Calculated properties

Compound; Symmetry; Functional; Remark; Result
monoclinic MoSbBi; C2/m; rev-vdW-DF2; doubtful: it relaxed to a cell whose proportions differ from the given one's by over 8%; "unit cell volume (12 atoms) 301.2 Å³; volume per atom 25.10 Å³"
monoclinic AgO; P2/c; DFT-r2SCAN; -; "unit cell volume 175.2 Å³; number of formula units Z 6"